DFT-r2SCAN gives MgIrGa2 (P21/c) a formation energy of -0.55 eV per atom. r2SCAN+rVV10 predicts that the Li-Tb-Bi compound LiTb2Bi4 (P-4m2) has a formation energy of -0.67 eV per atom. DFT-r2SCAN predicts that the La-Ru-Al compound La2RuAl3 (R-3m) has a formation energy of -0.50 eV per atom. DFT-r2SCAN predicts that the yttrium palladium germanide Y5Pd4Ge6 (Immm) has a formation energy of -1.00 eV per atom. WC gives the titanium tantalum aluminum nitride Ti3TaAl2N2 (P3m1) (remark: doubtful: it includes the strain energy of another functional's geometry) a formation energy of -1.28 eV per atom. DFT-r2SCAN gives MgPtBe4 (F-43m) a formation energy of -0.50 eV per atom. r2SCAN+D3 predicts that orthorhombic perovskite ScNdO3 has a formation energy of -3.84 eV per atom. DFT-r2SCAN predicts that the magnesium mercury sulfide Mg5HgS6 (C2/c) has a formation energy of -1.38 eV per atom.